Simulation summary

- Pd<sub>7</sub>Te (palladium telluride) (Fm-3m): GGA-PBEsol bulk modulus 184 GPa
- InAl<sub>2</sub>C (indium aluminum carbide) (P6<sub>3</sub>/mmc): r²SCAN bulk modulus 108 GPa
- Pb2ZrO2Se2 (I4/mmm): SevenNet-0 (machine-learned potential) bulk modulus 75 GPa
- CrTi<sub>2</sub>S<sub>6</sub> (chromium titanium sulfide) (C2/m): r²SCAN+rVV10 bulk modulus 40 GPa